First-principles data

Task: estimate the r2SCAN result for In₂B in C2/m.
Answer: cell volume V (144 atoms) 2985 Å³

Q: What does r2SCAN+U give for NaNiZr₂F₁₁ in C2/m?
A: The cell volume V is 422.1 Å³ and the number of formula units Z is 2.

Q: What does PBEsol give for Co₂NiAg in R3m?
A: The cell volume V (hexagonal axes) is 144.8 Å³ and the number of formula units Z is 3.

Q: What does SevenNet-0 (machine-learned potential) give for WZr₂TiSi₄ in Pm?
A: The cell volume V is 129.0 Å³, the number of formula units Z is 1 and the volume per atom is 16.12 Å³.